| compound | space group | case | theory | remark | result |
|---|---|---|---|---|---|
| TmTl(110)/zinc-blende BN(110) junction | - | - | r2SCAN+rVV10 | - | shortest interatomic distance across the interface 2.35 Å; interfacial dipole energy -1.25 eV |
| Ba3In2SnBi6 | P-3m1 | - | r2SCAN+rVV10 | - | elastic stiffness C11 37.6 GPa; elastic stiffness C12 24.7 GPa; elastic stiffness C13 26.1 GPa; elastic stiffness C33 38.3 GPa; elastic stiffness C44 14.4 GPa; elastic stiffness C14 3.0 GPa |
| monoclinic Ca(BF4)2 | No. 15 | - | r2SCAN | - | hull distance 34 meV/atom; atomisation energy per atom 5.38 eV atom⁻¹; ρ 2.10 g/cc |
| Nb7B4C4 | Immm | (001) surface, ending in NbC over NbC and Nb | r2SCAN | - | E_surf 1.54 J m⁻² |
| Cs2Ag3In | Pmma | - | r2SCAN | - | phonon-limited resistivity along the most conductive direction at 300 K 52.50 micro-ohm cm |
| trigonal SrCaVF6 (10-10) | No. 163 | Ca (out of CaVF2) termination above 2 F, VF2 (out of CaVF2) and 2 F, from the bulk band edges | HSE06 | - | surface electron affinity (EA) -0.17 eV |
| orthorhombic La2RuZn | No. 38 | - | r2SCAN | - | principal component of the electric field gradient at the ruthenium site -12.3 ×10²¹ V/m²; EFG asymmetry parameter η at the Ru site 0.49; magnitude of e²qQ/h at the Ru site 137 MHz; Ru NQR frequency ν_NQR (highest line) 39.4 MHz; principal component of the electric field gradient at the zinc site 5.79 ×10²¹ V/m²; EFG asymmetry parameter η at the Zn site 0.82 |
| Ba3AsN | P63/mmc | - | HSE06 + SOC | - | Seebeck tensor component S_aa at 900 K without doping -209 μV/K; intrinsic Seebeck coefficient along the c axis at 900 K 353 μV/K |
| tetragonal AgGaSe2 | No. 115 | - | r2SCAN+rVV10 | - | √⟨u_c²⟩ of Ag at 298 K 0.163 Å; 298 K rms displacement ⟨u_⊥c²⟩^(1/2) of silver atoms 0.219 Å; √⟨u_c²⟩ of Ga at 298 K 0.126 Å; 298 K rms displacement ⟨u_⊥c²⟩^(1/2) of gallium atoms 0.114 Å; √⟨u_c²⟩ of Se at 298 K 0.122 Å; 298 K rms displacement ⟨u_⊥c²⟩^(1/2) of selenium atoms 0.136 Å |
| monoclinic CaMn2O4 | No. 11 | - | HSE06 | - | computed energy gap 3.32 eV |
| orthorhombic TiPd2Pt | No. 38 | - | r2SCAN | - | mean net atomic charge of Ti from Bader analysis 1.63 e; mean net atomic charge of Pd from Bader analysis -0.42 e; mean net atomic charge of Pt from Bader analysis -0.78 e |
| Fe(N2H5)2(SO4)2 | P-1 | - | r2SCAN+U+rVV10 | - | mean-field ordering temperature 10 K; Weiss temperature θ_W -10 K; magnon energy bandwidth 1.3 meV; maximum magnon velocity v_max 1.0 km/s; lowest magnon velocity 0.13 km/s |
| hexagonal Ta2Ni3Ga | No. 194 | - | r2SCAN | - | net magnetic moment μ 0.42 μB/atom |
| t-ZrO2 | - | phosphorus incorporated on the oxygen sublattice (P_O) | DD-RSH-CAM | further charges may be stable | transition level (+/3+) above E_v 3.79 eV; transition level (+/3+) below E_c 2.86 eV; transition level (-/+) above E_v 4.31 eV; transition level (-/+) below E_c 2.35 eV |
| monoclinic Ni5Te2O12 | No. 5 | - | r2SCAN+U | - | average electron effective mass 15.00 m_0 |
| monoclinic IrSnSe | No. 14 | - | PBEsol | doubtful | static k value 30.2 |
| C20H32CoN6O12 | P-1 | - | r2SCAN+rVV10 | - | E(VB) − E(VB−1) in the spin channel of the valence-band maximum 0.07 eV; absolute energy difference between the majority- and minority-spin VBMs 0.11 eV |
| AgCuIn2Sn2S8 | Imm2 | - | r2SCAN | - | hull distance 9 meV/atom; atomisation energy per atom 3.55 eV atom⁻¹; ρ 4.88 g/cc; energy of formation including the spin-orbit interaction -0.566 eV atom⁻¹ |
| orthorhombic Sc3Hf2TaPt6 | No. 65 | - | HSE06 | - | N(E) within ~0.4 eV of E_F 0.564 states/eV per atom |
| Hg2Zn2OF6 | Fd-3m | - | r2SCAN | - | B_0 114 GPa |
| chalcopyrite BeGeN2 | - | - | r2SCAN | signs depend on the cell's orientation | piezoelectric stress constant (e14) -0.11 C m⁻²; piezoelectric stress constant (e36) 0.01 C m⁻² |
| monoclinic Ca2Zr3O8 | No. 12 | oxygen vacancy defect (Vac_O), site multiplicity 4, Wyckoff letter i, coordinates 0.4, 0, 0.57 | DD-RSH-CAM | further charges may be stable | double donor level (+/2+) above E_v 4.62 eV; double donor level (+/2+) below E_c 2.40 eV; donor level (0/+) above E_v 5.54 eV; donor ionization energy (0/+) 1.47 eV |
| In2V2O7 | Fd-3m | - | HSE06 | - | computed energy gap 1.94 eV |
| hexagonal Zr5Ge3N | No. 193 | - | r2SCAN | - | C_abs/V of a small sphere in water (400–700 nm) 11 μm²/μm³; C_abs/V of a small sphere in water (700–1350 nm) 5.6 μm²/μm³ |